tetragonal SrNaN (I4mm) by SCAN → conventional cell volume (Z = 2) 103.6 Å³
trigonal Pt3Pd2Cu (P-3m1) by r2SCAN → cell volume V 87.81 Å³, number of formula units Z 1
tetragonal NbMoO5 (I4mm) by PBEsol → unit cell volume (14 atoms) 251.3 Å³
orthorhombic CoNbF6 (Cmmm) by r²SCAN+U → volume of the unit cell (Z = 4) 427.8 Å³